Compound  Space group  Functional  Result
InGa$_2$P$_3$  Cc  r²SCAN+rVV10  volume of the conventional unit cell 521.8 Å³; number of formula units Z 4
Sr$_2$NiF$_6$  Cmce  PBE+U  unit cell volume 555.5 Å³; number of atoms in the cell 36; volume per atom 15.43 Å³